Compound & Symmetry & Method & Remark & Energy of mixing from PdAgO2 and NiAgO2 in the P2/m structure [meV/atom] \\
\hline
NiPdAg$_{2}$O$_{4}$ & No. 10 & HSE & doubtful: the cell and its end members may not have kept one structure & 1.736 \\